Calculated properties

| compound | symmetry | theory | interband ε2 (3 eV) | interband ε2 (5 eV) |
|---|---|---|---|---|
| L12 Pd3Sn | Pm-3m | DFT (r2SCAN) | 12 | 5.7 |